Simulation summary

- tetragonal Bi2Au (space group I4/mmm): r2SCAN+rVV10 magnetic moment 0.00 μB/formula unit